Computed values

[DFT (r2SCAN)] SrIrIn6 in Pmma: colour CIELAB (L*) = 83, colour CIELAB (a*) = 1, colour CIELAB (b*) = 2, colour CIELAB (C*) = 2